Simulation summary

r2SCAN meta-GGA predicts that MnTiSe2 (No. 187) has a unit cell volume of 74.60 Å³ and a number of atoms in the cell of 4.